DFT results

- Fe$_2$MoP$_{12}$ (No. 60), O-on-P substitution ($\mathrm{O_{P}}$), 8d: 0.09, 0.44, 0.36: r²SCAN with HSE06 band edges number of unpaired electrons in the +1 charge state 0.00, number of unpaired electrons in the 0 charge state 1